Calculated properties

W4S3Se5 (space group P3m1) by PET-OMat-S+D3(BJ) (machine-learned potential) → conventional cell volume 228.5 Å³, number of atoms in the cell 12, volume per atom 19.05 Å³
SrY2H8 (space group P4/mmm) by DFT (PBEsol) → conventional cell volume (11 atoms) 157.5 Å³
thortveitite-type zinc pyrophosphate by DFT (PBE) → conventional cell volume (22 atoms) 246.8 Å³
HgZrS2 (space group C2/m) by r²SCAN+rVV10 → conventional cell volume 400.0 Å³, number of atoms in the cell 16
RuAl2 (space group I4/mmm) by MACE-MPA-0 (machine-learned potential) → conventional cell volume 82.71 Å³, number of atoms in the cell 6
Sc4Ag4AlGa3 (space group Imm2) by HSE06 hybrid DFT → conventional cell volume 449.4 Å³, number of formula units Z 2
Hf6CuAuAl4 (space group I4/mmm) by HSE06 hybrid DFT → conventional cell volume 444.3 Å³, number of atoms in the cell 24
Au4Ga3Bi3 (space group P3m1) by DFT (PBEsol) → conventional cell volume 229.7 Å³, number of formula units Z 1, volume per atom 22.97 Å³
Zn16AsSe15 (space group Cm) by r²SCANh → conventional cell volume 1453 Å³, number of atoms in the cell 64, volume per atom 22.70 Å³
TiSn3S3Se5 (space group P3m1) by optB88-vdW → conventional cell volume 299.0 Å³, number of atoms in the cell 12
Au3Ag2In2Si3 (space group Pm) by DFT (PBEsol) → conventional cell volume 186.1 Å³, number of atoms in the cell 10, volume per atom 18.61 Å³
InGa6N2Sb5 (space group R3m) by DFT (PBEsol) → conventional cell volume (hexagonal axes) 1018 Å³, number of atoms in the cell 42
IrSe2 (space group Pnma) by OFR2 → conventional cell volume (Z = 8) 469.0 Å³, volume per atom 19.54 Å³
Ga2AlP2As (space group Fmmm) by SevenNet-l3i5 (machine-learned potential) → conventional cell volume 412.6 Å³, number of atoms in the cell 24
ZrWO5 (space group P-1) by r²SCAN+rVV10 → conventional cell volume (42 atoms) 507.8 Å³, volume per atom 12.09 Å³
Zn6Te5Se (space group P31m) by Stillinger-Weber (force field) → conventional cell volume (12 atoms) 328.1 Å³, volume per atom 27.34 Å³
KRhSe2 (space group R3m) by PET-OMAD-S (machine-learned potential) → conventional cell volume (hexagonal axes) 268.1 Å³, number of atoms in the cell 12
ScCuRhSi2 (space group F222) by DFT (PBEsol) → conventional cell volume (Z = 4) 294.2 Å³, volume per atom 14.71 Å³
Ca3Y (space group Pm-3m) by DFT (PBEsol) → conventional cell volume (Z = 1) 151.1 Å³
Mg3HgSe2Te2 (space group Amm2) by DFT (PBEsol) → conventional cell volume 481.3 Å³, number of formula units Z 2
Al3GaP2As2 (space group P-1) by DFT (PBEsol) → conventional cell volume 353.7 Å³, number of atoms in the cell 16
CoCu (space group C2/m) by DFT (PBE) → conventional cell volume (Z = 4) 91.68 Å³
AgI (silver iodide) (space group Fm-3m) by PET-OMAD-S (machine-learned potential) → conventional cell volume 214.5 Å³, number of formula units Z 4
σ-Ni2P2O7 (space group P21/c) by r²SCAN+U → conventional cell volume (22 atoms) 228.8 Å³, volume per atom 10.40 Å³
SrHfP2 (space group R-3m) by mBEEF → conventional cell volume (hexagonal axes, Z = 3) 272.0 Å³, volume per atom 22.67 Å³
SnZnSe2 (space group P6_3mc) by r²SCAN+D3(BJ) → conventional cell volume (8 atoms) 219.2 Å³, volume per atom 27.40 Å³
Co2PtAl4 (space group R-3m) by r2SCAN meta-GGA → conventional cell volume (hexagonal axes) 281.9 Å³, number of atoms in the cell 21
SrRuTeO6 (space group P312) by MACE-MPA-0+D3(BJ) (machine-learned potential) → conventional cell volume 130.0 Å³, number of formula units Z 1, volume per atom 14.44 Å³
TaPd3 (space group P6_3/mmc) by r²SCAN+SOC → conventional cell volume (8 atoms) 121.7 Å³
AlGa3P4 (space group P-43m) by GFN1-xTB (tight binding) → conventional cell volume 177.7 Å³, number of formula units Z 1
KSrSb (space group P63/mmc) by DFT (PBE) → conventional cell volume 215.3 Å³, number of atoms in the cell 6
Pd2Sn8Sb (space group P1) by r2SCAN meta-GGA → conventional cell volume 287.0 Å³, number of formula units Z 1